Simulation summary

Compound & Symmetry & Functional & Result \\
\hline
Mn3Fe3Sn2 & P-6m2 & vdW-DF-C09 & cell volume V (8 atoms) 106.4 Å³; volume per atom 13.30 Å³ \\
hexagonal WSi$_{2}$ & P6$_{2}$22 & PBEsol & unit-cell volume 119.9 Å³; number of formula units Z 3; volume per atom 13.32 Å³ \\